Computed values

At the DFT (r2SCAN) level, CdMn3S4 (Cmmm) shows a net magnetic moment per magnetic atom with unconstrained spin directions of 0.00 μB.